DFT results

Compound & Space group & Theory & Electron density-of-states effective mass [m_0] & 300 K effective density of conduction-band states N_C [cm^-3] & Energy offset of the second conduction band from the first [eV] & Hole effective mass m_h* [m_0] & Density of states effective mass of holes [m_0] & Effective valence band density of states (300 K) [cm^-3] \\
\hline
monoclinic Rb3PmSb2Te6 & C2/m, No. 12 & r2SCAN+rVV10 & 0.86 & 2e+19 & 0.30 & 0.72 & 3.8 & 1.8e+20 \\